DFT results

## BaCu2GeS4 in P3121
AM05 results
conventional cell volume: 508.1 Å³
number of formula units Z: 3